First-principles data

formula	space group	method	result
CuLi2O2	Immm	SevenNet-l3i5 (machine-learned potential)	unit-cell volume (Z = 2) 101.4 Å³
Co2PtNi6	C2/m	r2SCAN meta-GGA	volume of the unit cell 201.3 Å³; number of formula units Z 2
SnZr3	Pm-3m	SevenNet-l3i5 (machine-learned potential)	unit cell volume 89.55 Å³; number of formula units Z 1
ordered Hg0.5Zn0.5Se	P63mc	PBE+D3(BJ)	unit cell volume (8 atoms) 207.2 Å³
NbO4Sr2	Pbam	r2SCAN+rVV10	cell volume V 202.7 Å³; number of atoms in the cell 14; volume per atom 14.48 Å³
O6Sc3Y	P21/m	r2SCAN meta-GGA	volume of the conventional unit cell 230.2 Å³; number of atoms in the cell 20; volume per atom 11.51 Å³
NbO4V	Cmmm	DFT (PBE)	cell volume V 133.7 Å³; number of formula units Z 2
BaBiIn	P63/mmc	DFT (PBEsol)	cell volume V (6 atoms) 217.4 Å³
AsTe2	C2/m	r2SCAN+D4	cell volume (12 atoms) 354.7 Å³
La5Pd2In	I4/mcm	r2SCAN meta-GGA	conventional cell volume 959.4 Å³; number of formula units Z 4; volume per atom 29.98 Å³
Ba6BiGaSb	P-6	r2SCAN meta-GGA	unit cell volume (Z = 1) 386.2 Å³
β-O7V2Zn2	C2/m	HSE06 hybrid DFT	cell volume V 277.4 Å³; number of atoms in the cell 22
CIn2O	P-4m2	DFT (PBEsol)	volume of the unit cell 64.54 Å³; number of formula units Z 1
BaCrF6K	P3m1	r2SCAN+U	cell volume 126.9 Å³; number of atoms in the cell 9; volume per atom 14.10 Å³
RbTl4F5	R3	PBE0	conventional cell volume (hexagonal axes, Z = 3) 903.9 Å³; volume per atom 30.13 Å³
glaserite-type Cr2K3NaO8	-	r2SCAN meta-GGA	unit cell volume 219.8 Å³; number of formula units Z 1